First-principles data

Task: estimate the r2SCAN meta-GGA result for Co1 Fe1 Ni2 (F-43m).
Answer: cell volume (Z = 4) 176.2 Å³

Q: What does DFT (PBEsol) give for Bi1 Ga5 P2 Sb2 (R3m)?
A: The unit cell volume (hexagonal axes) is 768.5 Å³, the number of formula units Z is 3 and the volume per atom is 25.62 Å³.

Task: estimate the r2SCAN meta-GGA result for Cd1 S1 Sn1 Te1 (R3m).
Answer: conventional cell volume (hexagonal axes, Z = 6) 628.8 Å³ and volume per atom 26.20 Å³

Task: estimate the DFT (PBEsol) result for Hf1 Si4 V3 (Pm).
Answer: volume of the conventional unit cell 111.9 Å³, number of atoms in the cell 8 and volume per atom 13.99 Å³

Q: What does r2SCAN meta-GGA give for SnSbSe2 (P21/m)?
A: The volume of the unit cell is 233.4 Å³ and the number of formula units Z is 2.

Task: estimate the r2SCAN meta-GGA result for Pd12Cu6Sn (R-3).
Answer: unit-cell volume (hexagonal axes) 808.3 Å³, number of formula units Z 3 and volume per atom 14.18 Å³

Q: What does r2SCAN+rVV10 give for Al6 Be1 Li4 N4 O8 Si1 (Pmn21)?
A: The conventional cell volume (Z = 2) is 466.6 Å³.

Task: estimate the r2SCAN meta-GGA result for Co1 Ga1 Y2 (Fm-3m).
Answer: unit cell volume 344.6 Å³, number of formula units Z 4 and volume per atom 21.54 Å³

Task: estimate the HSE06 hybrid DFT result for Cu1 Pt2 Zr1 (I4/mmm).
Answer: unit-cell volume 125.0 Å³, number of atoms in the cell 8 and volume per atom 15.62 Å³

Task: estimate the MACE-MPA-0+D3(BJ) (machine-learned potential) result for perovskite YbCoO3.
Answer: unit cell volume 198.5 Å³, number of atoms in the cell 20 and volume per atom 9.927 Å³

Q: What does r2SCAN meta-GGA give for Al1 Ca1 Ge3 (P-3m1)?
A: The unit cell volume is 1797 Å³ and the number of atoms in the cell is 80.

Task: estimate the r2SCAN meta-GGA result for As4 Si3 (P-43m).
Answer: unit cell volume 151.2 Å³ and number of formula units Z 1

Task: estimate the r2SCAN+U result for Cr5 F13 (P-1).
Answer: unit-cell volume 455.4 Å³, number of atoms in the cell 36 and volume per atom 12.65 Å³

Task: estimate the r2SCAN meta-GGA result for Al1 Au1 Ti1 (F-43m).
Answer: volume of the conventional unit cell 223.4 Å³ and number of formula units Z 4

Q: What does PET-MAD-S 1.6 (machine-learned potential) give for Bi3 Sr2 (Pnna)?
A: The unit cell volume (Z = 4) is 715.2 Å³ and the volume per atom is 35.76 Å³.

Task: estimate the mBEEF result for Al1 Ga1 Ir4 Y2 Zr2 (C222).
Answer: volume of the conventional unit cell 389.5 Å³, number of formula units Z 2 and volume per atom 19.48 Å³

Task: estimate the r2SCAN meta-GGA result for Cd4 Hg1 Se2 Te3 (Imm2).
Answer: unit cell volume 654.4 Å³ and number of formula units Z 2

Q: What does DFT (PBEsol) give for Cd1 Hg1 S3 Zn1 (Pmm2)?
A: The unit cell volume (12 atoms) is 274.7 Å³.

Task: estimate the r2SCAN+rVV10 result for Ga1 Pt2 Se3 (P-3m1).
Answer: volume of the conventional unit cell (Z = 2) 239.2 Å³

Q: What does r2SCAN+rVV10 give for Ba2 O3 Pd1 (Immm)?
A: The volume of the conventional unit cell is 207.0 Å³ and the number of atoms in the cell is 12.

Q: What does r2SCAN meta-GGA give for GdAlO3 perovskite (Pnma)?
A: The unit cell volume is 207.3 Å³ and the number of atoms in the cell is 20.

Task: estimate the r2SCAN+rVV10 result for Cd1 Se2 Zn1 (Pna21).
Answer: cell volume V 403.7 Å³, number of formula units Z 4 and volume per atom 25.23 Å³

Q: What does r2SCAN+rVV10 give for KWO3 (Pn-3)?
A: The unit-cell volume (Z = 12) is 841.2 Å³ and the volume per atom is 14.02 Å³.

Q: What does DFT (PBEsol) give for C1 Hf2 O1 (R-3m)?
A: The unit cell volume (hexagonal axes) is 143.7 Å³, the number of formula units Z is 3 and the volume per atom is 11.97 Å³.